Computed values

| Compound | Space group | Case | Functional | Mean binding energy of barium atoms occupying interstitial voids [eV/atom] | Volumetric strain ΔV/V0 due to filling with Ba [%] | Number of Ba atoms inserted per formula unit | Energy above the convex hull of competing phases when fully loaded with barium [meV per atom] |
|---|---|---|---|---|---|---|---|
| BaMo2N4 | I-4 | element: Ba | r2SCAN | 1.27 | 0.4 | 1 | 193 |